S5 Se3 Sn2 Zr2 in Pm | PBE+D3(BJ) | cell volume (12 atoms): 280.8 Å³
ordered EuI$_{1.25}$Br$_{0.75}$ in Pm | r2SCAN+rVV10 | cell volume (12 atoms): 396.8 Å³
Cs$_{3}$AuSe (cesium gold selenide) in Pnma | PBE | cell volume (20 atoms): 1119 Å³
In4P3As in R3m | PBEsol | cell volume (hexagonal axes, 24 atoms): 625.5 Å³
VN (vanadium nitride) in P-62m | PET-MAD-S 1.6 (machine-learned potential) | cell volume: 55.56 Å³ | number of formula units Z: 3
Sc$_{2}$Cu$_{3}$Ga intermetallic in Fmmm | r2SCAN | cell volume (48 atoms): 760.3 Å³
BeO2 in Pa-3 | N12 | cell volume: 76.47 Å³ | number of formula units Z: 4
Fe3NiP3 in Pnma | r2SCAN | cell volume (Z = 4): 328.7 Å³
C$_{13}$H$_{18}$Cl$_{2}$FeN$_{4}$O in P1 | r2SCAN+rVV10 | cell volume (Z = 1): 389.2 Å³
BaZnCl$_{4}$ (barium zinc chloride) in Pbcn | PET-OMat-S+D3(BJ) (machine-learned potential) | cell volume: 682.0 Å³ | number of atoms in the cell: 24
Ti$_{4}$H$_{3}$ (titanium hydride) in P-4m2 | r2SCAN | cell volume: 77.63 Å³ | number of formula units Z: 1
CsRb2BiF6 in R3 | SevenNet-l3i5 (machine-learned potential) | cell volume (hexagonal axes): 714.8 Å³ | number of formula units Z: 3 | volume per atom: 23.83 Å³
Al2Si34C35O in Amm2 | HSEsol | cell volume (Z = 2): 1473 Å³ | volume per atom: 10.23 Å³
Ge1 Hf3 O8 in Amm2 | PBEsol | cell volume (Z = 2): 255.8 Å³
MgBe3Se4 in P-43m | PET-OMAD-S (machine-learned potential) | cell volume: 152.5 Å³ | number of formula units Z: 1
Na$_{2}$Li$_{2}$HfO$_{4}$ (sodium lithium hafnium oxide) in P-1 | r2SCAN | cell volume: 106.1 Å³ | number of atoms in the cell: 9
Sm$_{3}$Fe$_{4}$ThO$_{12}$ (samarium iron thorium oxide) in R3 | HSE06 | cell volume (hexagonal axes, 60 atoms): 717.6 Å³
ordered In$_{0.75}$Al$_{0.25}$P in R3m | PET-MAD-S 1.6 (machine-learned potential) | cell volume (hexagonal axes): 584.8 Å³ | number of atoms in the cell: 24 | volume per atom: 24.36 Å³
HfCoCuAl intermetallic in Pmm2 | PBEsol | cell volume (4 atoms): 56.53 Å³ | volume per atom: 14.13 Å³
As1 I1 Ra2 in R-3m | r2SCAN+rVV10 | cell volume (hexagonal axes): 540.5 Å³ | number of formula units Z: 3
As1 Ga6 N1 P4 in R3 | r2SCAN+D3(BJ)-ATM | cell volume (hexagonal axes, Z = 3): 670.6 Å³
Hf$_{2}$PdAg intermetallic in Fm-3m | BEEF-vdW | cell volume (Z = 4): 308.2 Å³
Pt$_{5}$In intermetallic in Cmmm | r2SCAN | cell volume (12 atoms): 190.6 Å³ | volume per atom: 15.88 Å³
cubic SrSnO$_{3}$ | optB88-vdW | cell volume: 69.94 Å³ | number of atoms in the cell: 5